Simulation summary

## Ca2 O2 Se2 Sn1 (C2/m)
r²SCAN results
static ε_r: 16.7

## Ca3 Cl3 P1 (Pm-3m)
r2SCAN and r2SCAN+rVV10 results
static ε_r: 9.1

## ordered Sr0.5Ca0.5Se (R-3m)
r2SCAN and r2SCAN+rVV10 results
static ε_r: 10.5

## Ca3 P1 Sb1 (Pmmn)
r2SCAN and r2SCAN+rVV10 results
static ε_r: 33.2

## Hf1 O5 Sc2 (Pnma)
r²SCAN results
static ε_r: 28.7

## Ho2 S4 Zn1 (Pnma)
r²SCAN results
static ε_r: 13.4

## K1 Te2 Y1 (R-3m)
GGA-PBEsol results
static ε_r: 13.2

## Al1 B1 Ba2 Mg1 O6 (R3m)
GGA-PBEsol results
static ε_r: 27.1

## BaZnOTe (P63mc)
r2SCAN and r2SCAN+rVV10 results
static ε_r: 11.8

## H1 O8 V3 (P2_1/m)
r2SCAN+rVV10 results
static ε_r: 15.1

## γ-Ag3SI
r²SCAN results
static ε_r: 14.3

## C1 N2 Zn1 (I-42d), uniaxial strain ∥ [110]: -0.5%
r²SCAN results
static ε_r: 6.7

## CaAu2F12 (C2)
r2SCAN and r2SCAN+rVV10 results
static ε_r: 4.0

## O7 Sr3 Ti1 V1 (I4mm)
r2SCAN+U and PBEsol+U results
static ε_r: 70.9

## Ag1 F4 Rh1 (P2_1/c)
r²SCAN results
static ε_r: 9.9

## AgNiGaF6 (P-31c)
r2SCAN+U and HSE06 results
static ε_r: 5.4

## AlGaSTe2 (Cc)
r²SCAN results
static ε_r: 9.8

## Gd1 In1 O3 (Pnma)
r2SCAN and HSE06 results
static ε_r: 26.6

## F6 Sr1 Ti1 (R-3)
r²SCAN results
static ε_r: 6.3

## ordered Sc0.4In0.4Al0.2N (R3m)
r²SCAN results
static ε_r: 36.8

## ordered Zr0.75Ti0.25O2 (I-42m)
r²SCAN results
static ε_r: 38.4

## BaScAgSe3 (Cmcm)
r²SCAN results
static ε_r: 25.1

## K2NiF4-type Ba2SnO4
HSE results
static ε_r: 18.8

## wurtzite-derived ZnSiN2, shear strain of +5.4% between the [001] and [100] directions
r²SCAN results
static ε_r: 9.4